Simulation summary

* orthorhombic Er2 Se4 Yb1 [Pnma]: r2SCAN+rVV10 (remark: 4f levels left out) E_hull 0.0 meV atom⁻¹, Fermi-level density of states 0.36 per eV per atom, bare Sommerfeld coefficient 5.88 mJ/(mol K²), crystallographic density Dx 7.69 g/cm^3, formation energy per atom including spin-orbit coupling -2.208 eV/atom
* tetragonal Gd1 Np1 Ru2 [P4/mmm]: r2SCAN E_hull 73 meV atom⁻¹, cohesive energy Ec 5.56 eV/atom, Fermi-level density of states 0.85 per eV per atom, bare Sommerfeld coefficient 8.00 mJ/(mol K²), crystallographic density Dx 12.55 g/cm^3, formation energy per atom including spin-orbit coupling -0.347 eV/atom